Calculated properties

Compound, Symmetry, Functional, Reuss lower bound on the bulk modulus at room temperature from GGA-PBEsol [GPa]
Ho₂O₂(CN₂), P3̄m1, "PBEsol, Reuss's bound at 300 K", 130
PaOs₂, I4̄2d, "PBEsol, Reuss's bound at 300 K", 248